Calculated properties

When GeAs2STe3 in R3m is calculated with rev-vdW-DF2, the cell volume V (hexagonal axes, Z = 3) is 571.1 Å³ and the volume per atom is 27.20 Å³.

When YCd3 in Fm-3m is calculated with PET-OMAD-S (machine-learned potential), the cell volume V (Z = 4) is 349.9 Å³.

When intermetallic CoAgCu3 in Imm2, orthorhombic is calculated with SevenNet-l3i5 (machine-learned potential), the cell volume V is 130.7 Å³ and the number of atoms in the cell is 10.

When intermetallic PtMn in R-3m, rhombohedral is calculated with DFT (r2SCAN) (remark: not the ground state), the cell volume V (hexagonal axes, Z = 3) is 90.86 Å³.

When the yttrium manganese germanide YMnGe2 in Cmcm, orthorhombic is calculated with DFT (r2SCAN) (remark: not the ground state; doubtful), the cell volume V (Z = 4) is 315.9 Å³.

We ran vdW-DF2 on Ba3Sr3Ge2O2 in R-3m, rhombohedral and found that its cell volume V (hexagonal axes) is 922.0 Å³ and its number of formula units Z is 3.

When Ge5C3 in P-43m, cubic is calculated with PET-OMAD-S (machine-learned potential), the cell volume V (Z = 1) is 114.6 Å³.

We ran MS-PBEl on intermetallic RuPt in P4/nmm, tetragonal and found that its cell volume V (4 atoms) is 56.64 Å³.

We ran r²SCAN+rVV10 on ordered FrI0.5Br0.5 in R-3m, rhombohedral and found that its cell volume V (hexagonal axes, 12 atoms) is 655.4 Å³.

We ran hybrid DFT (HSE06) on MgH2 in Fd-3m and found that its cell volume V is 613.4 Å³, its number of atoms in the cell is 48 and its volume per atom is 12.78 Å³.

When the hafnium niobium zinc carbide HfNbZnC in P-3m1, trigonal is calculated with optB88-vdW, the cell volume V (Z = 2) is 124.5 Å³.

We ran DFT (PBEsol) on the titanium nitride Ti4N5 in I4/m, tetragonal and found that its cell volume V is 179.6 Å³ and its number of formula units Z is 2.

When the magnesium rhodium arsenide MgRhAs in F-43m, cubic is calculated with DFT (r2SCAN), the cell volume V (Z = 4) is 209.5 Å³.

We ran B3LYP on alpha-ThSi2-type LaSi2 and found that its cell volume V (Z = 4) is 273.0 Å³.

We ran r²SCANh on CdHg3Se3Te in Cm and found that its cell volume V (16 atoms) is 489.8 Å³.

We ran DFT (r2SCAN) on LuAuO2 in R-3m and found that its cell volume V (hexagonal axes, Z = 3) is 189.0 Å³.

When Sc4Si3Ge in Cm, monoclinic is calculated with MACE-MPA-0 (machine-learned potential), the cell volume V is 293.2 Å³ and the number of formula units Z is 2.

When the magnesium indium telluride MgIn2Te4 in P-42m, tetragonal is calculated with BLYP, the cell volume V is 278.8 Å³ and the number of formula units Z is 1.

We ran DFT (r2SCAN) on the barium silver gold antimonide Ba2AgAuSb2 in Pc, monoclinic and found that its cell volume V is 380.3 Å³ and its number of atoms in the cell is 12.

We ran r²SCAN+rVV10 on the sodium gold fluoride NaAu4F5 in I4/m, tetragonal and found that its cell volume V is 282.2 Å³, its number of atoms in the cell is 20 and its volume per atom is 14.11 Å³.

When Li2NiF5 in P2/m is calculated with r²SCAN+U, the cell volume V is 168.3 Å³ and the number of atoms in the cell is 16.

When the titanium gallium nitride Ti6Ga2N in Fm-3m, cubic is calculated with DFT (r2SCAN), the cell volume V is 533.2 Å³ and the number of formula units Z is 4.

We ran DFT (r2SCAN) on the barium yttrium antimonide BaYSb in I4/mmm, tetragonal and found that its cell volume V is 436.7 Å³, its number of formula units Z is 4 and its volume per atom is 36.39 Å³.

We ran r²SCAN+U on the silver copper fluoride AgCuF3 in Pbam, orthorhombic and found that its cell volume V is 124.7 Å³, its number of atoms in the cell is 10 and its volume per atom is 12.47 Å³.

We ran PET-OMat-S (machine-learned potential) on intermetallic Pt3Ni4 in R-3m, rhombohedral and found that its cell volume V (hexagonal axes, 21 atoms) is 277.2 Å³.

When intermetallic Y4Rh3Pd in P4/mmm, tetragonal is calculated with HISS, the cell volume V is 161.6 Å³ and the number of atoms in the cell is 8.

We ran DFT (r2SCAN) on Ca2TiO4 in Pnma and found that its cell volume V is 413.6 Å³ and its number of atoms in the cell is 28.

We ran RPBE on the zinc oxide ZnO in F-43m, cubic and found that its cell volume V is 102.2 Å³, its number of atoms in the cell is 8 and its volume per atom is 12.77 Å³.

We ran r²SCAN+U on the lithium manganese oxide LiMnO2 in I-42d, tetragonal and found that its cell volume V (Z = 4) is 160.6 Å³.

When beta-Ta2N is calculated with DFT (PBEsol), the cell volume V (9 atoms) is 118.1 Å³.

We ran r²SCAN+rVV10 on the barium tantalum oxide BaTaO3 in Pm-3m, cubic and found that its cell volume V (Z = 1) is 67.95 Å³.

We ran MACE-MPA-0 (machine-learned potential) on BaPb2Sn3O9 in P4/mmm and found that its cell volume V (Z = 1) is 213.2 Å³ and its volume per atom is 14.21 Å³.